First-principles data

Ag6InSb (P4/mmm) / r2SCAN / wavelength of the dip in reflectivity 530 nm / reflectance at the local minimum of the reflection spectrum 60 %